* monoclinic nickel diselenite in C2/c: r²SCAN+U Neel temperature 22 K, MFA critical temperature Tc 32 K, Weiss temperature θW -24 K, bandwidth of the spin-wave dispersion 9.4 meV, maximum spin wave speed c_max 4.1 km/s, smallest spin wave velocity 2.1 km/s
* Lu2BiGaS6 in P21/m: r²SCAN+rVV10 volume 24.1 Å3/atom